At the GW (G0W0 from r2SCAN) level, C₁₄H₈Se₂ [P2₁/c, monoclinic] (+2% biaxial strain in the (100) plane, other dimensions held) shows a calculated direct gap E_g,dir of 4.259 eV.
At the the Bethe-Salpeter equation (on r2SCAN's bands) level, ZnCN₂ [R3̄m, rhombohedral] shows a total oscillator strength of the lowest bright exciton of 1.76 per nm³, a first bright exciton's oscillator strength in its most strongly absorbed polarisation of 2.6 per nm³ and a singlet–triplet exchange splitting of the lowest exciton of 33.9 meV.